First-principles data

* LiMg6MnO8 (space group P4/mmm): r²SCAN cell volume (16 atoms) 147.5 Å³, volume per atom 9.220 Å³
* CuTaZn2 (space group P4mm, tetragonal): LDA cell volume (Z = 1) 54.52 Å³, volume per atom 13.63 Å³
* zinc-blende ZnSe (space group F-43m): LDA cell volume (Z = 4) 171.5 Å³
* CMo3NTi (space group Imm2, orthorhombic): PET-OMAD-S (machine-learned potential) cell volume (12 atoms) 143.4 Å³, volume per atom 11.95 Å³
* K4LiIrSn9 (space group I4mm): PBEsol cell volume 1036 Å³, number of atoms in the cell 30, volume per atom 34.53 Å³
* MnO (space group Cmcm): r2SCAN+U cell volume (8 atoms) 101.6 Å³
* Ag3In2Ni (space group P-3m1, trigonal): AM05 cell volume 101.5 Å³, number of atoms in the cell 6
* Ba2S3 (space group I4_1md, tetragonal): r2SCAN+rVV10 cell volume 569.4 Å³, number of atoms in the cell 20
* Bi2ClISe2 (space group Pmn2_1, orthorhombic): MACE-MPA-0 (machine-learned potential) cell volume (12 atoms) 434.7 Å³
* AlI12LiZr6 (space group R-3, rhombohedral): r2SCAN+rVV10 cell volume (hexagonal axes) 1930 Å³, number of atoms in the cell 60
* CdS (space group R3m): PET-OMat-S (machine-learned potential) cell volume (hexagonal axes) 1099 Å³, number of formula units Z 21
* KLi2P (space group Pmmn, orthorhombic): r²SCAN cell volume 172.4 Å³, number of formula units Z 2, volume per atom 21.55 Å³
* Au2GaInSe4 (space group I-4, tetragonal): r²SCAN cell volume (16 atoms) 417.0 Å³
* Ti2PdTe3Se3 (space group R3): rVV10 cell volume (hexagonal axes) 688.7 Å³, number of formula units Z 3
* MgS4Sr (space group I222, orthorhombic): r2SCAN+D3(BJ)-ATM cell volume (12 atoms) 261.1 Å³
* HfLa2O6Zn (space group P2_1/c, monoclinic): HSE06 cell volume (Z = 2) 265.6 Å³, volume per atom 13.28 Å³